r2SCAN predicts that bradleyite (Na₃Mg(CO₃)(PO₄)) has an electron effective mass m* along a direction tilted 8° from the reciprocal axis a* of 0.58 m0, an electron mass parallel to the b-axis of 0.60 m0 and an electron effective mass me* at 8° from c of 0.68 m0.
r2SCAN+rVV10 gives CsAg₂PSe₄ in I222, #23 an electron effective mass along the c axis of 0.58 m0, an electron mass parallel to the b-axis of 0.84 m0 and an effective electron mass in the a direction of 1.5 m0.
r2SCAN+rVV10 gives Tl₃Mg₂Br₇ in Cmmm, #65 an electron mass parallel to the b-axis of 0.42 m0, an electron effective mass along the c axis of 0.50 m0 and an effective electron mass in the a direction of 0.55 m0.
r2SCAN predicts that KRaBiO4 in I4mm has an electron effective mass in the ab plane of 0.60 m0 and an electron effective mass along the c axis of 0.89 m0.
r2SCAN+rVV10 gives KSrRhCl₆ in P3̄1c, #163 an electron effective mass in the ab plane of 18 m0 and an electron effective mass along the c axis of 15 m0.
r2SCAN+rVV10 gives Rb₄OBrCl in Cmcm, #63 an electron effective mass along the c axis of 0.42 m0, an effective electron mass in the a direction of 0.42 m0 and an electron mass parallel to the b-axis of 0.49 m0.
r2SCAN gives Cs₂Sb₂B₂O₇ in P3̄m1, #164 an electron effective mass in the ab plane of 0.49 m0 and an electron effective mass along the c axis of 3.9 m0.
r2SCAN predicts that PbSe₂O₅ in P2₁/c, #14 has an effective electron mass at 2° to the a direction of 1.3 m0, an electron effective mass along a direction 2° from the reciprocal axis c* of 3.9 m0 and an electron mass parallel to the b-axis of 8.2 m0.
r2SCAN+rVV10 predicts that CdSnAsP in I212121 has an electron effective mass along the c axis of 0.042 m0, an effective electron mass in the a direction of 0.046 m0 and an electron mass parallel to the b-axis of 0.052 m0.
r2SCAN+rVV10 predicts that K2MgBeP2 in Ibam has an effective electron mass in the a direction of 0.35 m0, an electron effective mass along the c axis of 0.36 m0 and an electron mass parallel to the b-axis of 1.3 m0.
r2SCAN+rVV10 predicts that Pu2Cl5 in C2/c has an electron effective mass m* along a direction tilted 14° from the reciprocal axis a* of 17 m0.
r2SCAN predicts that Ba5Y2Al2ZrO13 in P63/mmc has an electron effective mass in the ab plane of 0.78 m0 and an electron effective mass along the c axis of 2.3 m0.
r2SCAN gives CaZnGeO₄ in Cmcm, #63 an electron effective mass along the c axis of 0.28 m0, an electron mass parallel to the b-axis of 0.38 m0 and an effective electron mass in the a direction of 0.45 m0.
r2SCAN+rVV10 gives Mg(H₂PO₄)₂·4H₂O in P1̄, #2 an effective mass of electrons (25° from the normal to the a–c plane) of 0.50 m0 and an electron effective mass perpendicular to that direction of 0.51 m0.
r2SCAN gives wurtzite-derived MgGeN₂ an effective electron mass in the a direction of 0.26 m0, an electron effective mass along the c axis of 0.26 m0 and an electron mass parallel to the b-axis of 0.28 m0.
r2SCAN gives RbNaMgP2O7 in Cmc21 an electron effective mass along the c axis of 0.54 m0, an effective electron mass in the a direction of 0.58 m0 and an electron mass parallel to the b-axis of 0.59 m0.
r2SCAN+rVV10 predicts that C₁₈H₂₀N₂Se₂ in P1̄, #2 has an electron effective mass at 12° from the b axis of 1.8 m0, an electron effective mass m* along a direction tilted 31° from the reciprocal axis a* of 2.3 m0 and an electron effective mass at 10° from [11̄1] of 10 m0.